V5S4Se6 [P3m1]; PBEsol+DMFT; electronic heat capacity coefficient γ 45.23 mJ/(mol K²)
RhPt3 [Pm-3m, No. 221]; PBEsol+DMFT; electronic heat capacity coefficient γ 20.904 mJ/(mol K²)
NbIr [P4/mmm, No. 123], -1% uniaxial deformation along [100]; PBEsol+DMFT; electronic heat capacity coefficient γ 4.086 mJ/(mol K²)
SrMo2Si2C [P4/mmm, No. 123], sheared by +3.6% between the [100] and [001] axes; PBEsol+DMFT; electronic heat capacity coefficient γ 8.856 mJ/(mol K²)
Co4Ni [Immm, No. 71], (100) biaxial strain, ε = +1%; PBEsol+DMFT; electronic heat capacity coefficient γ 71.75 mJ/(mol K²)
RhPtPd4 [C2/m]; PBEsol+DMFT; electronic heat capacity coefficient γ 39.366 mJ/(mol K²)
TiIrAgGa [F-43m]; PBEsol+DMFT; electronic heat capacity coefficient γ 8.804 mJ/(mol K²)
Ni3Zn [I4/mmm, No. 139]; PBEsol+DMFT; electronic heat capacity coefficient γ 34.808 mJ/(mol K²)
NiAl2 [Fm-3m, No. 225]; PBEsol+DMFT; electronic heat capacity coefficient γ 3.069 mJ/(mol K²)
SrNiSiN [P4/nmm, No. 129]; PBEsol+DMFT; electronic heat capacity coefficient γ 3.124 mJ/(mol K²)
BaNiAs2 [Cmcm, No. 63]; PBEsol+DMFT; electronic heat capacity coefficient γ 3.672 mJ/(mol K²)
Ag2Rh5 [I4/mmm]; PBEsol+DMFT; electronic heat capacity coefficient γ 24.115 mJ/(mol K²)